Computed values

compound	space group	method	powder-averaged static SHG coefficient [pm/V]	max. static d_eff (all polarizations parallel) [pm/V]
AgLiS3Sn	No. 9	r2SCAN, static, by perturbation theory	19.73	32.34